Simulation summary

Compound	Symmetry	Method	Result
Mn2Au3	I4/mmm	MACE-MPA-0 (machine-learned potential)	volume of the unit cell (Z = 2) 170.5 Å³; volume per atom 17.05 Å³
Ti3Se4	C2/m	r2SCAN	volume of the unit cell (14 atoms) 282.2 Å³
Sr2GeS4	Pnma	r2SCAN+rVV10	volume of the unit cell (Z = 4) 694.1 Å³; volume per atom 24.79 Å³
LiAsTe2	R-3m	HSE06+D3	volume of the unit cell (hexagonal axes) 280.6 Å³; number of atoms in the cell 12; volume per atom 23.38 Å³
GaAsS4	I-4	HISS+SOC	volume of the unit cell (Z = 2) 288.6 Å³
Ag2PbSnCl6	R3	r2SCAN+SOC	volume of the unit cell (hexagonal axes, 30 atoms) 843.3 Å³
EuHCl	P4/nmm	vdW-DF2	volume of the unit cell (6 atoms) 119.2 Å³
AgCoF5	C2/c	r2SCAN+U+rVV10	volume of the unit cell (28 atoms) 369.9 Å³
CoTe2	Pbca	r2SCAN+rVV10	volume of the unit cell 520.3 Å³; number of formula units Z 8; volume per atom 21.68 Å³
ZrSiGeO6	P2	PBE	volume of the unit cell (9 atoms) 167.4 Å³
YInGa2N4	I-4	r2SCAN+D3(BJ)-ATM	volume of the unit cell 220.2 Å³; number of atoms in the cell 16
In3Al3PSb5	P3m1	r2SCAN	volume of the unit cell 367.4 Å³; number of formula units Z 1; volume per atom 30.62 Å³